Computed values

According to PET-OMat-S+D3(BJ) (machine-learned potential), LaGdO3 (P3m1, No. 156) has a volume of the unit cell of 75.94 Å³, a number of atoms in the cell of 5 and a volume per atom of 15.19 Å³.
According to r²SCAN, Si4C3Ge (P-43m, No. 215) has a volume of the unit cell of 101.2 Å³ and a number of atoms in the cell of 8.
At the r²SCAN level, RhZrMg (P4/nmm, No. 129) shows a volume of the unit cell of 109.1 Å³ and a number of atoms in the cell of 6.
At the SevenNet-l3i5 (machine-learned potential) level, fergusonite TaTbO4 shows a volume of the unit cell of 304.6 Å³ and a number of formula units Z of 4.